Calculated properties

Calculations on Ba$_{2}$CuSe$_{3}$ (P$\bar{6}$, no. 174) with r2SCAN yield a cell volume V of 236.6 Å³, a number of formula units Z of 1 and a volume per atom of 39.43 Å³.
Calculations on In5GaAsPSb4 (Cm) with vdW-DF3-opt1 yield a conventional cell volume of 745.7 Å³ and a number of atoms in the cell of 24.
With PBEsol, we obtain for C1b MnRhSb a cell volume (12 atoms) of 216.6 Å³.
With GFN1-xTB (tight binding), we obtain for InGa4AlAs6 (P3m1) a unit cell volume of 285.1 Å³ and a number of atoms in the cell of 12.
Calculations on FeF3 (R32) with PBE+U yield a volume of the unit cell (hexagonal axes, Z = 15) of 918.0 Å³.
Calculations on Zr$_{3}$RhAl$_{3}$ (Cmcm, no. 63) with r2SCAN yield a unit cell volume of 519.7 Å³ and a number of formula units Z of 4.
Calculations on antifluorite sodium telluride with PET-OMat (a learned potential that was trained on PBE), at its own relaxed structure and not DFT's yield a unit cell volume of 394.7 Å³ and a number of atoms in the cell of 12.
Calculations on Ba$_{2}$Sr$_{3}$Zn$_{7}$ (P$\bar{6}$2m, no. 189) with r2SCAN yield a unit-cell volume of 366.0 Å³ and a number of formula units Z of 1.
With SevenNet-l3i5 (machine-learned potential), we obtain for ordered Hf$_{0.25}$Ti$_{0.75}$Si$_{2}$ (C222, no. 21) a conventional cell volume of 351.3 Å³ and a number of atoms in the cell of 24.
With TM, we obtain for GaAl3N3P (Cm) a volume of the unit cell of 204.9 Å³, a number of formula units Z of 2 and a volume per atom of 12.80 Å³.
Calculations on Ta2HfS2Se4 (P3m1) with rev-vdW-DF2 yield a unit cell volume (Z = 1) of 203.5 Å³.
With r2SCAN, we obtain for NaScW$_{2}$O$_{8}$ (C2/c, no. 15) a cell volume V of 577.9 Å³ and a number of formula units Z of 4.